{"formula": "rhombohedral NaLi₂Ti₆B₁₄", "sg": "R3̄m", "xc": "DFT-r2SCAN", "unit cell volume (hexagonal axes) [Å³]": 681.0, "number of formula units Z": 3}
{"formula": "tetragonal Al₈Cu₃Ir", "sg": "P422", "xc": "OFR2", "unit cell volume [Å³]": 176.0, "number of formula units Z": 1, "volume per atom [Å³]": 14.67}
{"formula": "pyrite-type ruthenium ditelluride", "xc": "PET-OMAD-S (machine-learned potential)", "unit cell volume (Z = 4) [Å³]": 261.7}
{"formula": "tetragonal PtCdS₂", "sg": "P4/mmm", "xc": "DFT-r2SCAN", "unit cell volume [Å³]": 71.64, "number of formula units Z": 1, "volume per atom [Å³]": 17.91}
{"formula": "GaAl5N6", "sg": "P31m", "xc": "DFT-r2SCAN", "unit cell volume [Å³]": 126.7, "number of atoms in the cell": 12}
{"formula": "perovskite EuCrO₃", "xc": "DFT-PBEsol", "remark": "not the ground state", "unit cell volume (20 atoms) [Å³]": 218.8}
{"formula": "Sr2MgIn2N4", "sg": "C2/m", "xc": "DFT-r2SCAN", "unit cell volume (Z = 4) [Å³]": 586.1}
{"formula": "A15 Nb3Al", "sg": "Pm-3n", "xc": "DFT-r2SCAN", "unit cell volume [Å³]": 139.4, "number of atoms in the cell": 8}
{"formula": "trigonal CaPr₂S₃", "sg": "P3̄m1", "xc": "DFT-PBEsol", "unit cell volume (6 atoms) [Å³]": 135.1}
{"formula": "cubic MgAgAs", "sg": "F4̄3m", "xc": "DFT-PBEsol", "unit cell volume (12 atoms) [Å³]": 238.0, "volume per atom [Å³]": 19.84}
{"formula": "tetragonal YB₂C₂", "sg": "I4/mcm", "xc": "DFT-PBEsol", "unit cell volume [Å³]": 199.8, "number of formula units Z": 4}
{"formula": "orthorhombic KV₄O₁₀", "sg": "Cmcm", "xc": "optB86b-vdW", "unit cell volume (Z = 4) [Å³]": 792.6}